Computed values

Q: What does DFT-LDA give for VSiC2 (space group P3m1) (+1% uniaxial strain along [11-20])?
A: The electronic density of states near the Fermi level (within about 0.4 eV) is 0.400 states/eV per atom.

Task: estimate the HSEsol result for Rb8Na16TaSb7Se32 (space group I-42m, No. 121).
Answer: volume per atom 31 Å³ per atom

Q: What does r2SCAN+rVV10 shifted to the HSE06 gap give for Rb4Hg3Cl10 (space group I4/mmm, No. 139)?
A: The computed blueshift of the absorption onset from the bandgap is 1.59 eV, the direct absorption edge (α = 10 μm⁻¹) is 3.83 eV, the direct optical absorption coefficient α at λ = 589 nm is 0.00 per μm and the maximum theoretical PV efficiency for a 0.5-micrometer-thick absorber (direct absorption only) is 2.8 %.

Task: estimate the r2SCAN+U result for Mn(BF4)2 (space group Pnma).
Answer: TCW -1.4 K

Q: What does r2SCAN meta-GGA give for Cs2NaNF6 (space group Fm-3m, No. 225) (at 3 GPa)?
A: The volume per atom is 15 Å³ per atom.

Q: What does PET-MAD-S 1.6 (machine-learned potential) give for Be4CdZn3Te8 (space group P3m1)?
A: The G_Hill is 27.21 GPa, the Young's modulus E in the Hill approximation is 68.85 GPa, the elastic stiffness constant C11 is 83.96 GPa, the elastic stiffness constant C12 is 32.17 GPa, the elastic stiffness constant C13 is 24.17 GPa and the elastic stiffness constant C33 is 112.2 GPa.

Task: estimate the r2SCAN meta-GGA result for Rh6Ir2Zn (space group C2/m, No. 12).
Answer: plasma frequency ωp 3.82 eV, RMS Fermi velocity 2.54 ×10⁵ m/s, resistivity–mean free path product (ρλ) 9.37 ×10⁻¹⁶ Ω m², lowest plasma frequency ωp 3.68 eV, largest principal plasma frequency 3.94 eV and resistivity–mean free path product along the best axis 9.08 ×10⁻¹⁶ Ω m²

Q: What does r2SCAN+U give for CuFe2O2F4 (space group P42nm)?
A: The computed bandgap energy is 2.3 eV.

Q: What does r2SCAN meta-GGA give for the Li-Cd pair (Li_Ga–Cd_Ga) in hexagonal GaN (remark: the host may rearrange around Cd_Ga–Li_Ga(0))?
A: The complex binding energy (positive means attraction) for Cd_Ga[0] + Li_Ga[0] → (Cd_Ga–Li_Ga)[0] is 0.27 eV.

Task: estimate the r2SCAN with HSE06 band edges result for interstitial O in cubic La2O3 (space group Ia-3).
Answer: number of unpaired electrons (q = +2) 0.00, number of unpaired electrons (q = +1) 1, number of unpaired electrons (q = 0) 0.00 and number of unpaired electrons (q = -2) 0.00

Q: What does r2SCAN+rVV10 give for amorphous SiAlOxNy (Si:Al = 66:34, O:N = 35:65) (remark: a learned potential made the glass)?
A: The constant-volume specific heat (harmonic approximation, 500 K) is 0.974 J/g·K and the constant-volume specific heat (harmonic approximation, 600 K) is 1.04 J/g·K.

Q: What does HSE06 fit to orders, Monte Carlo give for La2Tc3O9 (space group P-3c1, No. 165) (transition: Néel)?
A: The T_N (HSE06, fit to magnetic configurations) is 692 K.

Task: estimate the r2SCAN+rVV10 result for P-3m1 PtSe2(0001) on Fm-3m K2Te(111).
Answer: minimum interfacial distance 3.18 Å and interfacial dipole 1.43 eV

Q: What does r2SCAN with HSE06 band edges give for Cu on Tb's site in Tb3CuSnS7 (space group P63) (in the growth that favours it most)?
A: The defect formation energy at the valence band maximum (q = -1) is 2.90 eV, the defect formation energy at the valence band maximum (q = -2) is 4.18 eV, the defect formation energy at the valence band maximum (q = -3) is 6.98 eV and the defect formation energy at the valence band maximum (q = -4) is 9.01 eV.

Q: What does HSEsol give for CaO2 (space group Cmcm) (+3% biaxial strain in the (001) plane, other dimensions held)?
A: The computed direct gap Eg,dir is 4.779 eV.

Task: estimate the r2SCAN meta-GGA result for Sc3ZnN (space group R-3c, No. 167).
Answer: volume per atom 17 Å³ per atom

Task: estimate the r2SCAN meta-GGA result for PtAu7Zn4 (space group P-1, No. 2).
Answer: avg. Bader vol. (Pt) 17.7 Å3, avg. Bader vol. (Au) 20.3 Å3 and avg. Bader vol. (Zn) 11.4 Å3

Q: What does r2SCAN+U give for trirutile-type NiSb2O6?
A: The nickel 3d occupation number per atom is 8.2, the occupied Ni 3d band center relative to the valence band maximum is -1.97 eV, the antimony 5s occupation number per atom is 0.7, the occupied Sb 5s band center relative to the valence band maximum is -8.50 eV, the antimony 5p occupation number per atom is 1.1 and the occupied Sb 5p band center relative to the valence band maximum is -5.04 eV.

Q: What does r2SCAN meta-GGA give for SrNdAgS3 (space group C2/m, No. 12)?
A: The me* (DOS) is 0.50 m₀, the effective conduction band density of states (300 K) is 8.9e+18 cm^-3, the energy difference between the first and second conduction bands is 0.64 eV, the hole effective mass is 0.69 m₀, the mh* (DOS) is 1.3 m₀ and the effective valence band density of states (300 K) is 3.7e+19 cm^-3.

Q: What does r2SCAN meta-GGA give for CuZn2 (space group C2/m)?
A: The PDOS(EF) of copper 3d orbitals per eV per atom of Cu is 0.073 and the PDOS(EF) of zinc 3d orbitals per eV per atom of Zn is 0.006.

Q: What does r2SCAN meta-GGA give for Mg2IrZn6 (space group P42/mnm)?
A: The reflectance (λ = 450 nm) is 58 %, the reflectance (λ = 550 nm) is 66 %, the reflectance (λ = 633 nm) is 71 % and the reflectance (λ = 650 nm) is 71 %.

Q: What does HSE06 + spin-orbit coupling give for MoSeS (space group P-3m1, No. 164)?
A: The intrinsic electron or hole concentration at 900 K is 8.4e+16 cm^-3.

Q: What does r2SCAN meta-GGA give for Co5Pt (space group P-62m, No. 189)?
A: The avg. Bader charge (Co) is 0.18 e and the avg. Bader charge (Pt) is -0.90 e.

Task: estimate the HSE06 hybrid DFT result for AgGa5S8 (space group P-4, No. 81).
Answer: ΔHf -0.7 eV atom⁻¹